Calculated properties

Ag₂Se₄SiSr in I222, orthorhombic; r2SCAN meta-GGA; m*_DOS,e 0.237 m₀; minimum directional electron effective mass 0.156 m₀; heaviest principal electron mass 0.386 m₀; vertical energy gap from the conduction band edge to the next band up 1.66 eV; m*_DOS,h 0.38 m₀; m_h* along the lightest direction 0.281 m₀
HfPtS₂Se₂ in R3̄m, rhombohedral, temperature: 300; Boltzmann equation in r2SCAN+D4; isotropic average of the lattice thermal conductivity tensor at 300 K (Boltzmann transport, r2SCAN meta-GGA) 23.58 W m-1 K-1
B3 OZn; mBJ; computed E_g 2.50 eV; vs lab value: band gap = 3.27 eV (zinc blende)
fluorite-type In₂Pt, (111) facet; r2SCAN+rVV10; work function 4.27 eV
Td-Te₂W, two-dimensional crystal, 1L; PBE+D3(BJ); cleavage energy 0.57 J/m2
fluorite-type H₂Nb; PET-OMAD-S (machine-learned potential); lowest Γ-point phonon frequency excluding acoustic modes (imaginary reported as negative) 1085 cm-1
F₆PrTm in Fm3̄m, cubic; DFT (PBE); formation energy -4.05 eV atom⁻¹
Ca₂Mn₂Ni₃O₁₂ in P1̄, triclinic; r2SCAN+U; ρ 4.26 g/cm³; formation energy with respect to competing phases 62 meV per atom
Cs₂H₆Pt in Fm3̄m, cubic; r2SCAN meta-GGA; ρ 4.29 g/cm³; formation energy with respect to competing phases -97 meV per atom; cohesive energy (E_coh) 2.82 eV atom⁻¹
Al₂CaO₆Th in P2₁/m, monoclinic; r2SCAN meta-GGA; electron self-trapping energy 0.70 eV; separation between the self-trapped electron level and the bottom of the conduction band 1.67 eV
C₂SiTi in P3m1, trigonal; DFT-LDA; formation energy -0.11 eV atom⁻¹
MgMnSeS in Pmm2; r2SCAN, averaged at 300 K; average hole effective mass 1.58 m₀